Calculated properties

Task: estimate the GGA-PBEsol result for cesium rubidium silver arsenide (CsRb₂Ag₃As₂) (R-3m, No. 166).
Answer: unit-cell volume (hexagonal axes, Z = 3) 711.3 Å³

Task: estimate the r²SCAN+U result for CuV5O12 (C2).
Answer: unit-cell volume (Z = 4) 960.5 Å³ and volume per atom 13.34 Å³

Task: estimate the GGA-PBE result for h-ScN (P63/mmc).
Answer: unit-cell volume (4 atoms) 54.05 Å³

Q: What does r²SCAN+rVV10 give for Pb₃Te₂Cl₂ (C2/m, No. 12)?
A: The unit-cell volume (Z = 2) is 490.4 Å³.